Crystal; Symmetry; Method; Remark; Result
Ga₃AlAs₂N₂; P3m1; PET-OMat-S (machine-learned potential); -; "conventional cell volume 138.2 Å³; number of formula units Z 1"
NaLi2BiI6; R3; WC; -; volume of the conventional unit cell (hexagonal axes, Z = 3) 1052 Å³
LaLuNb2O8; I-4; DFT-PBEsol; -; "volume of the unit cell 305.7 Å³; number of atoms in the cell 24"
B4 zinc oxide; -; r2SCAN+rVV10; -; unit cell volume (Z = 2) 46.80 Å³
CaZnSe₂; P3m1; DFT-PBE; -; "conventional cell volume 117.9 Å³; number of formula units Z 1"
AlGe2; P42/ncm; DFT-r2SCAN; -; "unit-cell volume (12 atoms) 282.1 Å³; volume per atom 23.51 Å³"
Pb4S3Se; C2/m; DFT-PBEsol; -; "volume of the conventional unit cell 421.8 Å³; number of atoms in the cell 16"
In₃AlSb₄; I-42m; DFT (LDA); -; "unit-cell volume 517.5 Å³; number of formula units Z 2"
FeMn2Co3Pt4; Amm2; DFT-PBEsol; -; volume of the conventional unit cell (Z = 2) 261.6 Å³
selenium; P3₁21; PET-OMAD-S+D3(BJ) (machine-learned potential); -; "cell volume V (3 atoms) 67.22 Å³; volume per atom 22.41 Å³"
HgMg₃S₃Te; Cm; DFT-PBEsol; -; "unit cell volume 406.6 Å³; number of formula units Z 2"
ordered Cd₀.₂₅Hg₀.₇₅Te; P-43m; DFT-r2SCAN; -; "cell volume V 284.2 Å³; number of atoms in the cell 8"
La₄PSb₂As; Cmmm; DFT-r2SCAN; -; "volume of the conventional unit cell 514.3 Å³; number of formula units Z 2"
fcc copper; -; DFT (LDA); -; "cell volume V 43.80 Å³; number of atoms in the cell 4"
LaRhAs; I41md; r2SCAN+SOC; -; "unit cell volume (Z = 4) 264.4 Å³; volume per atom 22.03 Å³"
AcSCl; F-43m; DFT-r2SCAN; -; "volume of the conventional unit cell 351.8 Å³; number of formula units Z 4; volume per atom 29.32 Å³"
Co₃NCl₂I; Pm; DFT (LDA); doubtful; unit-cell volume (Z = 1) 112.9 Å³
Y₄Te₃; R-3m; DFT-r2SCAN; -; "unit cell volume (hexagonal axes) 645.3 Å³; number of atoms in the cell 21"
Ca₂Cu₂CrO₅; Cmmm; PBE+U; -; unit cell volume (20 atoms) 250.0 Å³
TiW₃CN₃; Pmm2; DFT (LDA); -; "conventional cell volume 78.49 Å³; number of atoms in the cell 8"
PbSe2; I4/mcm; rMS-RPBEl; -; unit cell volume (12 atoms) 332.1 Å³
CeRuSn; C2/m; DFT-r2SCAN; -; "unit-cell volume (Z = 4) 274.6 Å³; volume per atom 22.88 Å³"
bcc palladium; -; MEAM (force field); -; "conventional cell volume 28.20 Å³; number of atoms in the cell 2"
Pb₂ZrGeN₄; Cm; MACE-MPA-0 (machine-learned potential); -; unit cell volume (Z = 2) 276.1 Å³